Computed values

DFT (r2SCAN) run on ZnNb2Se4 in C2/m finished: ⟨ε2^inter⟩ (800–2500 nm) = 8.0
r²SCAN+rVV10 with HSE06 band edges run on CuAlSnSe4 in No. 82, antimony on the tin site, under the most favorable growth conditions for the defect finished: energy of formation for net charge +1 with the electron chemical potential at the VBM = -0.01 eV, energy of formation for net charge -1 with the electron chemical potential at the VBM = 1.75 eV
r²SCAN+rVV10 run on BaSbO2At in Cmcm finished: hull distance = 0.0 meV per atom, calculated density = 6.64 g cm⁻³, SOC-corrected formation energy = -1.966 eV atom⁻¹
DFT (r2SCAN) run on Ta4InSnC2 in No. 187 finished: DOS at EF = 0.40 per eV per atom
r²SCAN+rVV10 run on C11H12Cl2N2S2 in No. 43 finished: hull distance = 206 meV per atom, atomization energy per atom = 4.65 eV atom⁻¹, calculated density = 1.60 g cm⁻³
DFT (r2SCAN) run on SrNiZn in No. 12 finished: elongation of the Wulff polyhedron = 1.11, Wulff shape flatness = 1.36, fraction of the Wulff shape covered by the predominant {hkl} family = 33 %, ⟨γ⟩_Wulff = 0.70 J/m^2, ΔEf (5 nm particle) = -0.017 eV atom⁻¹, sphericity Ψ of the equilibrium particle shape = 0.90
MACE-MPA-0 (machine-learned potential) run on IrNi2Si4 in No. 166 finished: Hill-averaged shear modulus GH = 51.58 GPa, E_Hill = 140.9 GPa, elastic constant C11 = 214.6 GPa, elastic constant C12 = 163.1 GPa, elastic constant C13 = 123.7 GPa, elastic constant C33 = 343.0 GPa
DFT (r2SCAN) run on trigonal Cr2S3 finished: rms atomic displacement of chromium per Cartesian direction at 0 K = 0.041 Å, rms atomic displacement of sulfur per Cartesian direction at 0 K = 0.047 Å
vdW-DF-C09 run on I2Br in C2, +3% uniaxial strain along [010] finished: lowest optical-branch frequency at the BZ center (negative for an imaginary mode) = 34.60 1/cm
GW (G0W0@r²SCAN) run on ordered AgAlTe1.5S0.5 in No. 5 finished: calculated direct band gap = 2.44 eV, Z factor at the valence band edge = 0.78, quasiparticle weight at the conduction band minimum = 0.80, bandgap calculated with spin–orbit coupling (SOC) = 2.34 eV, calculated direct band gap with SOC = 2.34 eV
DFT (r2SCAN) run on Pd3CuAl2 in P4/mmm finished: average Bader volume per Pd atom = 19.7 Å^3, average Bader volume per Cu atom = 11.5 Å^3, average Bader volume per Al atom = 6.1 Å^3
r²SCAN with HSE06 band edges run on Be contact to O-terminated diamond (111) (remark: this method failed its lab check) finished: electron Schottky barrier = 0.55 eV, hole Schottky barrier = 4.75 eV
DFT (r2SCAN) run on UCr4C4 in I4/m finished: Drude plasma frequency = 1.74 eV, √⟨v_F²⟩ = 1.91 ×10⁵ m/s, bulk resistivity × electron mean free path = 33.3 ×10⁻¹⁶ Ω m², minimum plasma frequency = 1.64 eV, maximum plasma frequency = 1.79 eV, ρλ product along the best axis = 33.0 ×10⁻¹⁶ Ω m²
r²SCAN+rVV10 run on TaNi2 (001)/Cu3VSe4 (110) stack finished: minimum atom–atom distance between film and substrate = 2.21 Å, interface dipole barrier = 1.16 eV
DFT-PBEsol run on ordered Cd0.5Hg0.5Te0.75S0.25 in No. 1 (remark: doubtful: it relaxed to a cell whose proportions differ from the given one's by over 8%) finished: cell volume per atom = 31.9 Å3/atom
DFT (r2SCAN) run on Mg5Ir4Sn in No. 12 finished: bandgap calculated with spin–orbit coupling (SOC) = 0.00 eV
DFT (r2SCAN) run on BaCa2Ag2 in No. 36 finished: PDOS(EF) of barium 5d orbitals per eV per atom of Ba = 1.02, PDOS(EF) of calcium 3d orbitals per eV per atom of Ca = 0.59, PDOS(EF) of silver 4d orbitals per eV per atom of Ag = 0.027
hybrid DFT (HSE06) run on Na2MnN2 in No. 72 finished: calculated direct band gap = 2.59 eV
r²SCAN+rVV10 run on Ag2Ge3Te4 in C2/m finished: average Bader volume per Ag atom = 20.9 Å^3, average Bader volume per Ge atom = 21.9 Å^3, average Bader volume per Te atom = 32.6 Å^3
DFT (r2SCAN) run on CaMgSi in No. 216 finished: me* = 0.39 m₀
r²SCAN+rVV10 run on NaAg2TaS4 in No. 121 finished: nearest-neighbour Ta–S distance = 2.28 Å, nearest-neighbour Ag–S distance = 2.54 Å, nearest-neighbour Na–S distance = 2.75 Å
r²SCAN shifted to the HSE06 gap run on Tl3Fe2S4 in No. 62 finished: calculated absorption edge offset above Eg = 0.26 eV, direct-transition absorption onset at α = 10 × 10⁴ cm⁻¹ = 2.47 eV, α_dir(589 nm) = 0.00 per μm, maximum theoretical PV efficiency for a 0.5-micrometer-thick absorber (direct absorption only) = 15.7 %
DFT (r2SCAN) run on ordered Hf0.5Ti0.5In0.5Al0.25Ga0.25 in No. 25 finished: unit-cell edge length a = 2.979 Å, lattice constant b = 11.89 Å, unit-cell parameter c = 8.395 Å, calculated density = 8.699 g cm⁻³, avg. NN distance rNN = 2.851 Å
r²SCAN with HSE06 band edges run on TaRuSb in F-43m, C on Sb's site finished: no-phonon line energy for electron trapping by the defect in charge state 0 = 0.72 eV, relaxation energy for electron capture in charge state 0 = 0.25 eV, average vibrational quantum for electron capture by a centre of charge 0 = 23 meV, lower limit on the Huang–Rhys factor for electron capture by a center of charge 0 = 10.6, configuration-coordinate crossing-point barrier for electron capture by the 0 charge state = 0.22 eV, photoluminescence peak energy for radiative recombination of a conduction-band electron with the defect in charge state 0 = 0.47 eV